When monoclinic lead(II) metavanadate (PbV2O6) (#12) is calculated with r2SCAN+rVV10, the phonon entropy at 50 K is 22.5 J/(mol K), the phonon entropy at 100 K is 63.0 J/(mol K), the phonon entropy at 200 K is 137.7 J/(mol K), the phonon entropy at 298 K is 198.9 J/(mol K), the phonon entropy at 600 K is 330.3 J/(mol K) and the phonon entropy at 1000 K is 438.3 J/(mol K).

When tetragonal GaScAg2Se4 (#82) is calculated with r2SCAN+rVV10, the phonon entropy at 50 K is 73.6 J/(mol K), the phonon entropy at 100 K is 151.2 J/(mol K), the phonon entropy at 200 K is 264.0 J/(mol K), the phonon entropy at 298 K is 337.6 J/(mol K), the phonon entropy at 600 K is 473.6 J/(mol K) and the phonon entropy at 1000 K is 574.4 J/(mol K).